First-principles data

DFT (PBE) gives α-Al4SiC4 a crystallographic density D_x of 2.98 g cm⁻³ and a cohesive energy of the solid of 5.59 eV atom⁻¹. In the lab, it shows a density of 3.03 g/cm³ (hexagonal). r²SCAN+rVV10 gives PtCaP (space group Pmc21) a crystallographic density D_x of 7.55 g cm⁻³, a formation energy with respect to competing phases of -95 meV/atom, a cohesive energy of the solid of 5.23 eV atom⁻¹ and a N(E_F) of 0.06 per eV per atom. DFT (r2SCAN) gives InCdRh2 (space group R-3m) a crystallographic density D_x of 11.02 g cm⁻³, a formation energy with respect to competing phases of 5 meV/atom, a cohesive energy of the solid of 3.97 eV atom⁻¹ and a N(E_F) of 0.36 per eV per atom. DFT (PBEsol) gives Mo3Cs2AsS2 (space group Amm2) a crystallographic density D_x of 5.63 g cm⁻³ and a N(E_F) of 0.14 per eV per atom. DFT (PBE) gives Co4MnMg (space group F-43m) a crystallographic density D_x of 6.86 g cm⁻³, a formation energy with respect to competing phases of 47 meV/atom, a cohesive energy of the solid of 4.22 eV atom⁻¹ and a N(E_F) of 1.08 per eV per atom. DFT (PBEsol) predicts that AlCo2Ag (space group P4/mmm) has a crystallographic density D_x of 8.352 g cm⁻³, an average nearest-neighbor distance ⟨d_NN⟩ of 2.603 Å, a lattice parameter a of 3.708 Å, a c of 3.654 Å and an average of the 12 shortest interatomic distances from the Al site of 2.609 Å. DFT (PBE) predicts that Zn3CaSe4 (space group Amm2) has a crystallographic density D_x of 4.135 g cm⁻³, an average nearest-neighbor distance ⟨d_NN⟩ of 2.517 Å, a lattice parameter a of 4.189 Å, a cell length b of 10.10 Å, a c of 10.48 Å and an average of the 4 shortest interatomic distances from the Se site of 2.587 Å. DFT (PBEsol) predicts that NaLiBa2F6 (space group Fm-3m) has a crystallographic density D_x of 5.19 g cm⁻³. DFT (PBE) predicts that CaIrGa (space group Pnma) has a crystallographic density D_x of 8.50 g cm⁻³, a formation energy with respect to competing phases of -12 meV/atom, a cohesive energy of the solid of 4.55 eV atom⁻¹ and a N(E_F) of 0.44 per eV per atom. DFT (r2SCAN) predicts that DyNaO2 (space group C2/c) has a crystallographic density D_x of 6.67 g cm⁻³ and a formation energy with respect to competing phases of -123 meV/atom. r²SCAN+D4 gives SiPBr (space group Pmn21) a crystallographic density D_x of 3.11 g cm⁻³ and a formation energy with respect to competing phases of 42 meV/atom. DFT (r2SCAN) gives SnNiLi (space group P63/mmc) a crystallographic density D_x of 6.70 g cm⁻³, a cohesive energy of the solid of 3.38 eV atom⁻¹ and a N(E_F) of 0.384 per eV per atom. DFT (r2SCAN) gives IrRhO4 (space group P-421m) a crystallographic density D_x of 9.47 g cm⁻³, a formation energy with respect to competing phases of -3 meV/atom, a cohesive energy of the solid of 4.96 eV atom⁻¹ and a N(E_F) of 0.41 per eV per atom. r²SCAN+rVV10 predicts that RhFeSb5Se (space group P1) has a crystallographic density D_x of 7.57 g cm⁻³, a formation energy with respect to competing phases of 78 meV/atom and a cohesive energy of the solid of 3.66 eV atom⁻¹. DFT (r2SCAN) predicts that Y5Mo2O12 (space group C2/m) has a crystallographic density D_x of 5.50 g cm⁻³, a formation energy with respect to competing phases of -34 meV/atom and a cohesive energy of the solid of 6.82 eV atom⁻¹. DFT (r2SCAN) predicts that Sn3RbSbTe5 (space group Cm) has a crystallographic density D_x of 5.50 g cm⁻³, a formation energy with respect to competing phases of 54 meV/atom and a cohesive energy of the solid of 2.80 eV atom⁻¹. r²SCAN+rVV10 gives PtLaSi (space group P4/nmm) a crystallographic density D_x of 9.52 g cm⁻³, a formation energy with respect to competing phases of 235 meV/atom, a cohesive energy of the solid of 6.05 eV atom⁻¹ and a N(E_F) of 0.50 per eV per atom. DFT (PBEsol) predicts that ordered HgSe0.75S0.25 (space group P-43m) has a crystallographic density D_x of 7.911 g cm⁻³, an average nearest-neighbor distance ⟨d_NN⟩ of 2.600 Å, a lattice parameter a of 6.081 Å, an average distance between S and its 4 nearest neighbours of 2.567 Å and an average distance between Se and its 4 nearest neighbours of 2.656 Å. r²SCAN+rVV10 predicts that Rb2SeBr2F4 (space group I4/mmm) has a crystallographic density D_x of 3.59 g cm⁻³, a formation energy with respect to competing phases of 43 meV/atom and a cohesive energy of the solid of 3.16 eV atom⁻¹. DFT (r2SCAN) predicts that AgBr (space group Cmmm) has a crystallographic density D_x of 6.48 g cm⁻³, a formation energy with respect to competing phases of 38 meV/atom and a cohesive energy of the solid of 2.52 eV atom⁻¹. Experimentally, AgBr (Fm-3m) has a density of 6.47 g/cm³ (single crystal, 293 K) and a cohesive energy of 119 kcal/mol. DFT (r2SCAN) predicts that perovskite ZrLaO2N has a crystallographic density D_x of 6.51 g cm⁻³, a formation energy with respect to competing phases of 19 meV/atom and a cohesive energy of the solid of 7.06 eV atom⁻¹. DFT (r2SCAN) predicts that monoclinic CoNa2SiO4 has a crystallographic density D_x of 3.26 g cm⁻³, a formation energy with respect to competing phases of 22 meV/atom and a cohesive energy of the solid of 5.06 eV atom⁻¹. DFT (r2SCAN) predicts that SnAlAsO6 (space group P312) has a crystallographic density D_x of 5.94 g cm⁻³, a formation energy with respect to competing phases of 14 meV/atom and a cohesive energy of the solid of 5.03 eV atom⁻¹. DFT (r2SCAN) gives AgCsF3 (space group I4/mcm) a crystallographic density D_x of 5.53 g cm⁻³, a formation energy with respect to competing phases of -40 meV/atom and a cohesive energy of the solid of 3.32 eV atom⁻¹.